We ran DFT (r2SCAN) on Ta2W3CN4 (space group P3m1) and found that its volume of the unit cell (Z = 1) is 104.5 Å³.
We ran PET-OMat-S+D3(BJ) (machine-learned potential) on Hg6SSe3Te2 (space group P3m1) and found that its volume of the unit cell (12 atoms) is 369.5 Å³.
When Mg2GeO4 (space group Cmc21) is calculated with DFT (r2SCAN), the volume of the unit cell is 261.8 Å³ and the number of atoms in the cell is 28.
When CuIrAl10 (space group Pmmm) is calculated with DFT (PBEsol), the volume of the unit cell is 183.1 Å³ and the number of formula units Z is 1.